Ga2MgSe2S2 in No. 166 by r2SCAN+rVV10 -> shear modulus 22 GPa, Young's modulus 56 GPa
C4H14F6N2O6P2U2 in No. 14 by r2SCAN+rVV10 -> shear modulus 19.5 GPa, Young's modulus 51.1 GPa, Poisson ratio 0.31, density 4.03 g/cm³, hydrostatic bulk modulus 41.4 GPa, universal anisotropy index 1.5
BaAg2O2 in I41/amd by r2SCAN -> shear modulus 21.2 GPa, Young's modulus 57.4 GPa, Poisson ratio 0.36, density 6.90 g/cm³, hydrostatic bulk modulus 59.2 GPa, universal anisotropy index 0.86
BiTi2Sc2Sb in No. 107 by r2SCAN -> shear modulus 44.3 GPa, Young's modulus 112 GPa, Poisson ratio 0.26, density 6.51 g/cm³, hydrostatic bulk modulus 76.8 GPa, universal anisotropy index 0.77
ZrSc8N6 in No. 148 by r2SCAN -> shear modulus 78 GPa, Young's modulus 197 GPa
PtK2H4 in No. 136 by r2SCAN -> shear modulus 8.8 GPa, Young's modulus 22.7 GPa, Poisson ratio 0.29, density 3.64 g/cm³, hydrostatic bulk modulus 17.8 GPa, universal anisotropy index 0.03
WVMg2O6 in No. 14 by r2SCAN+U -> shear modulus 94.4 GPa, Young's modulus 242 GPa, Poisson ratio 0.28, density 6.15 g/cm³, hydrostatic bulk modulus 185 GPa, universal anisotropy index 0.18
SrLa4Al4TiO15 in Cmmm by r2SCAN -> shear modulus 136 GPa, Young's modulus 335 GPa, Poisson ratio 0.23, density 6.23 g/cm³, hydrostatic bulk modulus 206 GPa, universal anisotropy index 0.16